Task: estimate the r2SCAN+U result for FeMoO4Cl [P4/nmm, tetragonal] (remark: without LO-TO splitting).
Answer: ω_max(Γ) 990 cm⁻¹